crystal & space group & functional & hole Frohlich coupling & hole polaron binding [meV] & hole polaron mass [m_e] & mean longitudinal polar phonon [meV] \\
\hline
Cu3VTe2Se2 & Cmm2 & r2SCAN & 0.126 & 2.3 & 0.46 & 18 \\
SrCa4O5 & C2/m & r2SCAN & 3.78 & 265 & 3.7 & 66 \\